Within HSE, As vacancy in Cd2Si2AsP3 (C2) is found to have a (0/1-) CTL above the VBM of 0.76 eV and a (0/1-) CTL below the CBM of 1.15 eV. LaCuZn2 (Cmcm) was studied in r²SCAN, where its n(La 5d) per atom summed over filled states equals 2.9, its normalized first moment of the occupied La 5d projected density of states about EF equals -2.40 eV, its n(La 4f) per atom summed over filled states equals 0.2, its normalized first moment of the occupied La 4f projected density of states about EF equals -1.55 eV, its n(Cu 3d) per atom summed over filled states equals 9.7 and its normalized first moment of the occupied Cu 3d projected density of states about EF equals -3.41 eV. The Se 3d5/2 XPS peak of rhombohedral Bi2Se3 was studied in HSE, where its VBM-referenced binding energy (BE) equals 52.45 eV. C10H10N12O2Zn (P2_1/c) was studied in r²SCAN+rVV10, where its principal EFG component Vzz at the Zn site equals 1.68 ×10²¹ V/m², its zinc electric field gradient (EFG) asymmetry parameter equals 0.27, its Zn quadrupolar coupling constant CQ (absolute value) equals 4.95 MHz, its highest nuclear quadrupole resonance frequency of zinc equals 1.46 MHz, its principal EFG component Vzz at the O site equals -12.3 ×10²¹ V/m² and its oxygen electric field gradient (EFG) asymmetry parameter equals 0.75. Mn4Co3Ru (Pmmm) was studied in r²SCAN with spin–orbit coupling, where its spin magnetization equals 1.86 T. FLi4O4V (Cc) was studied in r²SCAN shifted to the HSE06 gap, where its index of refraction at 589 nm for light polarized 28° from the c-axis equals 1.75, its nb(589 nm) equals 1.76 and its refractive index at 589 nm in a direction 28° from the a axis equals 1.77. half-Heusler PdSbY (absolute temperature 300 K) was studied in r²SCAN, where its frequency below which phonons contribute 50% of κL equals 67 cm-1 and its frequency below which phonons contribute 90% of κL equals 125 cm-1. Within r²SCAN, LaCuZnAl2 (Imm2) is found to have a C_abs/V of a small sphere in water (400–700 nm) of 16 μm²/μm³ and a C_abs/V of a small sphere in water (700–1350 nm) of 6.2 μm²/μm³. Within HSE, a missing O atom (v_O) in FLa3Mo4O16 (P-1) (2i position, fractional coordinates 0.45, 0.83, 0.0) (remark: further charges may be stable) is found to have a (2+/1+) CTL above the VBM of 3.45 eV, a (2+/1+) CTL below the CBM of 1.64 eV, a (1+/0) CTL above the VBM of 3.73 eV and a (1+/0) CTL below the CBM of 1.36 eV. Within r²SCAN+rVV10 shifted to the HSE06 gap, Cl2I4Rb2Th (C2/m) is found to have an E_onset (direct absorption, α = 1/μm) of 4.29 eV, a calculated absorption onset energy minus bandgap of 0.23 eV, an E_onset (direct absorption, α = 10/μm) of 4.38 eV, an absorption coefficient at 589 nm from direct transitions of 0.00 per μm and a theoretical maximum power conversion efficiency of a 0.5 μm thick solar cell from direct absorption of 0.0 %. Within HSE, the (100) surface of Ag2InBS4 (I-4) (13.9 Å film) is found to have a conduction band minimum below the vacuum level of 3.5 eV. Within rev-vdW-DF2, HfMoPt4 (Pmmm) is found to have a density of states N(E) averaged over approximately EF ± 0.2 eV of 0.573 states/eV per atom. AuCaLaTe3 (C2/m) was studied in r²SCAN+rVV10, where its energy above the convex hull equals 133 meV atom⁻¹, its cohesive energy equals 4.29 eV atom⁻¹, its mass density equals 6.63 g/cm³ and its ΔHf (incl. SOC) equals -1.318 eV atom⁻¹. Within r²SCAN, the (01-13) surface of AcHf2N3 (P-3m1) is found to have a specific surface energy of 1.2 J/m². AuCu2GaS4 (I-42m) ((001) biaxial strain, ε∥ = +2%, ε⊥ = 0) was studied in GGA-PBEsol, where its reflectance at 589 nm equals 7.518 %, its n at 589 nm equals 1.717, its extinction coefficient at 589 nm equals 0.211, its n at 193 nm equals 2.212 and its extinction coefficient at 193 nm equals 1.624. PbO/Cu2WS4 bilayer was studied in HSE06 with r²SCAN's spin-orbit shift, where its calculated band gap Eg of Cu2WS4 equals 2.48 eV and its calculated band gap Eg of PbO equals 3.56 eV. Pt9Sb2Zn (P4/mmm) was studied in r²SCAN, where its interband imaginary permittivity ε″ at 0.5 eV equals 23, its interband imaginary permittivity ε″ at 0.75 eV equals 23, its interband imaginary permittivity ε″ at 1 eV equals 22, its interband imaginary permittivity ε″ at 1.25 eV equals 22, its interband imaginary permittivity ε″ at 1.5 eV equals 34 and its interband imaginary permittivity ε″ at 2 eV equals 37. Within PET-MAD-S 1.6 (machine-learned potential), BeP2Rb4 (R-3m) is found to have a GH of 6.97 GPa, a modulus of elasticity (Hill average) of 18.44 GPa, a single-crystal elastic constant C11 of 28.24 GPa, a single-crystal elastic constant C12 of 13.04 GPa, a single-crystal elastic constant C13 of 8.56 GPa and a single-crystal elastic constant C33 of 40.36 GPa. Within r²SCAN, Al5Mg3Sr4 (P6_3/mmc) is found to have a real part of the dielectric function at 633 nm of -9.5 and an ε″(633 nm) of 20. NbSeS (P-3m1) was studied in r²SCAN+rVV10, where its barrier height for layer gliding equals 1.85 meV/Å^2 and its interlayer slip barrier (harder-to-shear interface if there are two) equals 2.78 meV/Å^2. La6Mn2InGaS14 (P3) (no spin) was studied in DFT-LDA (remark: doubtful: it includes the strain energy of another functional's geometry), where its ΔE vs. FM start equals 683.1 meV per Mn atom. AsCaNi2P (I4mm) was studied in r²SCAN, where its density of electronic states at εF equals 0.44 per eV per atom. Within r²SCAN with HSE06 band edges, Nd replacing Ca (Nd_Ca) in CaF8In2 (C2/m) is found to have a number of unpaired electrons outside 4f shells in charge state +1 of 0.00, a number of unpaired electrons outside 4f shells in charge state 0 of 1 and a number of unpaired electrons outside 4f shells in charge state -1 of 0.00. Within r²SCAN, HfPd9Bi2 (P4/mmm) is found to have a Bi quadrupolar coupling constant CQ (absolute value) of 63.0 MHz and a highest nuclear quadrupole resonance frequency of bismuth of 10.5 MHz. CdF2Se2Sr2 (P-4m2) (fixed Ba2CdSe2F2 cell) was studied in GGA-PBEsol (remark: without LO-TO splitting), where its ω_max(Γ) equals 262 cm-1. Within r²SCAN+rVV10, the (110) surface of BeCdTe2 (Pna2_1) is found to have a specific surface energy of 0.4 J/m². Na3SrB5O10 (P-1) was studied in r²SCAN (remark: without LO-TO splitting), where its ω_max(Γ) equals 1518 cm-1. Li6CdI8 (Fm-3m) was studied in r²SCAN+rVV10 shifted to the HSE06 gap, where its refractive index n (λ → ∞) equals 2.05, its high-frequency relative permittivity equals 4.22, its n at 589 nm equals 2.12, its Abbe value equals 22, its E_onset (direct absorption, α = 1/μm) equals 3.40 eV and its calculated absorption onset energy minus bandgap equals 0.15 eV. A random substitutional alloy of VxCr1−xO2 (x = 0.75) (Pmma) was studied in HSE, where its calculated VBM–CBM gap equals 1.6 eV. Within r²SCAN, GaGeY (P3m1) is found to have a real part of the dielectric function at 633 nm of 5.3 and an ε″(633 nm) of 18. Ga2IrTi (Cmcm) was studied in r²SCAN, where its calculated fundamental gap including spin–orbit effects equals 0.00 eV. Within r²SCAN, Sr2MnS3 (Pnma) is found to have a magnetic moment per atom of 0.0 μB per atom.